compound  space group  method  result
TaWS  P4/nmm  vdW-DF3-opt2  unit-cell volume 97.98 Å³; number of atoms in the cell 6
K3H2F  Immm  LDA  unit-cell volume 224.6 Å³; number of atoms in the cell 12; volume per atom 18.71 Å³
ZnSmPO  R-3m  HSE06  unit-cell volume (hexagonal axes, 24 atoms) 415.2 Å³
ZnMgO2  P-6m2  PBEsol  unit-cell volume (4 atoms) 44.77 Å³; volume per atom 11.19 Å³
AgLi3  Fm-3m  PBEsol  unit-cell volume (16 atoms) 262.3 Å³; volume per atom 16.39 Å³
TlCu7O4  C2/m  r2SCAN  unit-cell volume 348.4 Å³; number of atoms in the cell 24
Li5OBr3  P4/mmm  PBE  unit-cell volume (9 atoms) 154.7 Å³
PtZn5  P2/m  PBEsol  unit-cell volume 82.67 Å³; number of atoms in the cell 6; volume per atom 13.78 Å³